DFT results

amorphous Nb58Zr18Te24 oxide by r2SCAN+rVV10 (remark: a learned potential made the glass) → Cahill-Pohl minimum thermal conductivity at room temperature 0.80 W/mK, high-temperature k_min from the Cahill model 0.87 W/mK, longitudinal speed of sound 4.38 km s⁻¹, transverse sound velocity 2.42 km s⁻¹
wurtzite InP (space group #186), (10-10)-plane biaxial strain: -3% by PBEsol on HSE06 bands with spin–orbit coupling → electron mobility averaged over all directions at room temperature 1089 cm²/Vs, electron mobility (strain-plane average, 300 K) 951.8 cm²/Vs, electron drift mobility at room temperature, perpendicular to the strain plane 1364 cm²/Vs, one-third of the trace of the hole mobility tensor at room temperature 269.8 cm²/Vs, average hole mobility in the strained plane at room temperature 348.1 cm²/Vs, hole mobility μ_h normal to the plane of strain at room temperature 113.2 cm²/Vs; vs lab value: unstrained InP (cubic, F-43m): hole mobility 150 cm²/(V s) (300 K); unstrained InP (zincblende, F-43m): electron mobility 4500 cm²/(V s) (300 K)
monoclinic Sr3Ca2Ag4 (space group #12) by r²SCAN → elastic tensor component C44 18.5 GPa, elastic tensor component C55 12.1 GPa, elastic tensor component C66 15.6 GPa, elastic tensor component C15 3.9 GPa, elastic tensor component C25 0.7 GPa, elastic tensor component C35 6.0 GPa
triclinic FeGe5N6O3 (space group #1), two solute atoms near each other by PBEsol+DMFT → max. long-lived d moment (PM state) 4.353 μ_B, maximum instantaneous local moment of a d shell 4.424 μ_B
orthorhombic BaYAgTe3 (space group #63), holes by r2SCAN with spin–orbit coupling (remark: The undoped crystal's own electrons and holes change the coefficient by 10 μV/K or more up to 10¹⁸ per cm³ at 900 K, and the second set's often at heavier doping and lower temperature too. Those values hang on the gap, and on giving electrons and holes the same relaxation time. r2SCAN usually makes a gap too narrow. HSE06 gives these bands a gap of 1.09 eV) → thermoelectric power (TEP) at room temperature with doping of 1e+18 per cubic centimetre 370 μV K⁻¹, thermoelectric power (TEP) at room temperature with doping of 1e+19 per cubic centimetre 188 μV K⁻¹, thermoelectric power (TEP) at room temperature with doping of 1e+20 per cubic centimetre 82 μV K⁻¹, thermoelectric power (TEP) at room temperature with doping of 1e+21 per cubic centimetre 23 μV K⁻¹
cubic LaScF6 (space group #225), (100) surface plane, outermost layer F, subsurface LaScF4, from the bulk band edges by HSE → valence band maximum below the vacuum level 12.15 eV
monoclinic Ca4Co2NiC5 (space group #12) by r²SCAN (remark: the magnetic order is undecided) → largest site-resolved magnetic moment 0.63 μ_B, spontaneous magnetization 0.05 T, unsigned degree of spin polarisation at E_F 16 %, energy of the lowest non-ferromagnetic order relative to the ferromagnetic state -3 meV per magnetic atom
monoclinic Dy2OS2 (space group #14), antisite oxygen on the sulfur sublattice, Wyck. 4e, frac. coords [0.18, 0.63, 0.58] by r2SCAN with HSE06 band edges → E_ZPL (electron capture, initial charge +1) 3.27 eV, relaxation energy E_rel (electron capture, initial charge +1) 0.68 eV, ⟨ħω⟩ (e⁻ capture, initial q = +1) 29 meV, lower bound on the HR factor for electron capture at charge +1 23.6, classical NMP barrier (e⁻ capture, initial charge state +1) 2.46 eV, PL peak position for radiative electron capture by the +1 charge state 2.59 eV